crystal; space group; functional; result
Na₂PaPo₃; C2/m, monoclinic; r2SCAN+rVV10 shifted to the HSE06 gap; "computed onset energy in excess of the band gap Eg 0.44 eV; energy at which direct absorption first reaches 10 per micrometre 3.04 eV; 589 nm absorption coefficient due to k-conserving transitions 0.68 per μm; theoretical maximum power conversion efficiency of a 0.5 μm thick solar cell from direct absorption 11.0 %"
thallium indium iodide Tl₂InI₃; Immm, orthorhombic; r2SCAN+rVV10 shifted to the HSE06 gap; "computed onset energy in excess of the band gap Eg 0.08 eV; energy at which direct absorption first reaches 10 per micrometre 2.97 eV; 589 nm absorption coefficient due to k-conserving transitions 0.23 per μm; theoretical maximum power conversion efficiency of a 0.5 μm thick solar cell from direct absorption 17.8 %"
potassium lanthanum zirconium selenide K₃La₃ZrSe₈; R-3m, rhombohedral; r2SCAN+rVV10 shifted to the HSE06 gap; "computed onset energy in excess of the band gap Eg 0.24 eV; energy at which direct absorption first reaches 10 per micrometre 3.00 eV; 589 nm absorption coefficient due to k-conserving transitions 0.00 per μm; theoretical maximum power conversion efficiency of a 0.5 μm thick solar cell from direct absorption 9.2 %"
AgSbH₂Cl₈; C2/m, monoclinic; r2SCAN+rVV10 shifted to the HSE06 gap; "computed onset energy in excess of the band gap Eg 0.27 eV; energy at which direct absorption first reaches 10 per micrometre 3.97 eV; 589 nm absorption coefficient due to k-conserving transitions 0.00 per μm; theoretical maximum power conversion efficiency of a 0.5 μm thick solar cell from direct absorption 8.5 %"
bismuth chromium selenide Bi₃CrSe₆; P2₁/m, monoclinic; r2SCAN+rVV10 shifted to the HSE06 gap; "computed onset energy in excess of the band gap Eg 0.52 eV; energy at which direct absorption first reaches 10 per micrometre 1.72 eV; 589 nm absorption coefficient due to k-conserving transitions 24 per μm; theoretical maximum power conversion efficiency of a 0.5 μm thick solar cell from direct absorption 16.6 %"
BiInSe3; Cmc21; r2SCAN shifted to the HSE06 gap+SOC; "computed onset energy in excess of the band gap Eg 0.47 eV; energy at which direct absorption first reaches 10 per micrometre 1.90 eV; 589 nm absorption coefficient due to k-conserving transitions 20 per μm; theoretical maximum power conversion efficiency of a 0.5 μm thick solar cell from direct absorption 19.5 %"
Co(SH)S; P2₁/m, monoclinic; r2SCAN+rVV10 shifted to the HSE06 gap; "computed onset energy in excess of the band gap Eg 0.18 eV; energy at which direct absorption first reaches 10 per micrometre 2.40 eV; 589 nm absorption coefficient due to k-conserving transitions 0.00 per μm; theoretical maximum power conversion efficiency of a 0.5 μm thick solar cell from direct absorption 18.2 %"
Ga₃O₃N; P1, triclinic; r2SCAN shifted to the HSE06 gap; "computed onset energy in excess of the band gap Eg 0.29 eV; energy at which direct absorption first reaches 10 per micrometre 4.76 eV; 589 nm absorption coefficient due to k-conserving transitions 0.00 per μm; theoretical maximum power conversion efficiency of a 0.5 μm thick solar cell from direct absorption 6.7 %"
titanium sulfide TiS₂; R-3m, rhombohedral; r2SCAN+rVV10 shifted to the HSE06 gap; "computed onset energy in excess of the band gap Eg 0.56 eV; energy at which direct absorption first reaches 10 per micrometre 1.24 eV; 589 nm absorption coefficient due to k-conserving transitions 28 per μm; theoretical maximum power conversion efficiency of a 0.5 μm thick solar cell from direct absorption 11.9 %"
cesium yttrium neptunium sulfide Cs₂YNpS₄; P2/m, monoclinic; r2SCAN+rVV10 shifted to the HSE06 gap; "computed onset energy in excess of the band gap Eg 0.12 eV; energy at which direct absorption first reaches 10 per micrometre 2.77 eV; 589 nm absorption coefficient due to k-conserving transitions 4.5 per μm; theoretical maximum power conversion efficiency of a 0.5 μm thick solar cell from direct absorption 23.5 %"
RbKAs₂P; Fmmm, orthorhombic; r2SCAN+rVV10 shifted to the HSE06 gap; "computed onset energy in excess of the band gap Eg 0.44 eV; energy at which direct absorption first reaches 10 per micrometre 1.56 eV; theoretical maximum power conversion efficiency of a 0.5 μm thick solar cell from direct absorption 20.9 %"
cadmium iron oxide Cd₆FeO₈; I4/mmm, tetragonal; r2SCAN+U shifted to the HSE06 gap; "computed onset energy in excess of the band gap Eg 0.16 eV; energy at which direct absorption first reaches 10 per micrometre 3.04 eV; 589 nm absorption coefficient due to k-conserving transitions 2.2 per μm; theoretical maximum power conversion efficiency of a 0.5 μm thick solar cell from direct absorption 27.5 %"
ordered CsSr₀.₅Ca₀.₅As; P-4m2, tetragonal; r2SCAN+rVV10 shifted to the HSE06 gap; "computed onset energy in excess of the band gap Eg 0.36 eV; energy at which direct absorption first reaches 10 per micrometre 2.67 eV; 589 nm absorption coefficient due to k-conserving transitions 0.00 per μm; theoretical maximum power conversion efficiency of a 0.5 μm thick solar cell from direct absorption 13.3 %"
Mo(SO₄)₂; P-1, triclinic; r2SCAN+U+rVV10 shifted to the HSE06 gap; "computed onset energy in excess of the band gap Eg 0.11 eV; energy at which direct absorption first reaches 10 per micrometre 2.12 eV; theoretical maximum power conversion efficiency of a 0.5 μm thick solar cell from direct absorption 14.8 %"
YPTe; Pnma, orthorhombic; r2SCAN shifted to the HSE06 gap; "computed onset energy in excess of the band gap Eg 0.50 eV; energy at which direct absorption first reaches 10 per micrometre 1.16 eV; 589 nm absorption coefficient due to k-conserving transitions 16 per μm; theoretical maximum power conversion efficiency of a 0.5 μm thick solar cell from direct absorption 9.2 %"
uranium neptunium oxide UNpO₅; C2/c, monoclinic; r2SCAN shifted to the HSE06 gap; "computed onset energy in excess of the band gap Eg 0.00 eV; energy at which direct absorption first reaches 10 per micrometre 3.71 eV; 589 nm absorption coefficient due to k-conserving transitions 0.00 per μm; theoretical maximum power conversion efficiency of a 0.5 μm thick solar cell from direct absorption 10.4 %"
thallium actinium chloride TlAcCl; R-3m, rhombohedral; r2SCAN+rVV10 shifted to the HSE06 gap; "computed onset energy in excess of the band gap Eg 0.17 eV; energy at which direct absorption first reaches 10 per micrometre 1.56 eV; 589 nm absorption coefficient due to k-conserving transitions 54 per μm; theoretical maximum power conversion efficiency of a 0.5 μm thick solar cell from direct absorption 27.6 %"
Cs₆SI₂Br₂; C2/m, monoclinic; r2SCAN+rVV10 shifted to the HSE06 gap; "computed onset energy in excess of the band gap Eg 0.08 eV; energy at which direct absorption first reaches 10 per micrometre 4.33 eV; 589 nm absorption coefficient due to k-conserving transitions 0.00 per μm; theoretical maximum power conversion efficiency of a 0.5 μm thick solar cell from direct absorption 6.0 %"
rubidium silver cerium chloride RbAgCeCl₆; P-31c, trigonal; r2SCAN+rVV10 shifted to the HSE06 gap; "computed onset energy in excess of the band gap Eg 0.11 eV; energy at which direct absorption first reaches 10 per micrometre 2.25 eV; 589 nm absorption coefficient due to k-conserving transitions 0.43 per μm; theoretical maximum power conversion efficiency of a 0.5 μm thick solar cell from direct absorption 12.5 %"
cesium rubidium zinc phosphide Cs₂Rb₂ZnP₂; R-3m, rhombohedral; r2SCAN+rVV10 shifted to the HSE06 gap; "computed onset energy in excess of the band gap Eg 0.74 eV; energy at which direct absorption first reaches 10 per micrometre 2.51 eV; 589 nm absorption coefficient due to k-conserving transitions 0.24 per μm; theoretical maximum power conversion efficiency of a 0.5 μm thick solar cell from direct absorption 11.9 %"
strontium scandium gallium selenide Sr₂ScGaSe₅; Cmc2₁, orthorhombic; r2SCAN+rVV10 shifted to the HSE06 gap; "computed onset energy in excess of the band gap Eg 0.08 eV; energy at which direct absorption first reaches 10 per micrometre 3.33 eV; 589 nm absorption coefficient due to k-conserving transitions 0.00 per μm; theoretical maximum power conversion efficiency of a 0.5 μm thick solar cell from direct absorption 15.3 %"
TlMnIO₆; P312, trigonal; r2SCAN shifted to the HSE06 gap; "computed onset energy in excess of the band gap Eg 0.49 eV; energy at which direct absorption first reaches 10 per micrometre 3.57 eV; 589 nm absorption coefficient due to k-conserving transitions 0.00 per μm; theoretical maximum power conversion efficiency of a 0.5 μm thick solar cell from direct absorption 5.1 %"
Mg14CoAlO16; P4/mmm; r2SCAN+U shifted to the HSE06 gap; "computed onset energy in excess of the band gap Eg 3.17 eV; energy at which direct absorption first reaches 10 per micrometre 6.16 eV; 589 nm absorption coefficient due to k-conserving transitions 0.00 per μm; theoretical maximum power conversion efficiency of a 0.5 μm thick solar cell from direct absorption 0.6 %"
NaLaSn2Se4; P2/m; r2SCAN+rVV10 shifted to the HSE06 gap; "computed onset energy in excess of the band gap Eg 0.58 eV; energy at which direct absorption first reaches 10 per micrometre 2.53 eV; 589 nm absorption coefficient due to k-conserving transitions 4.0 per μm; theoretical maximum power conversion efficiency of a 0.5 μm thick solar cell from direct absorption 20.0 %"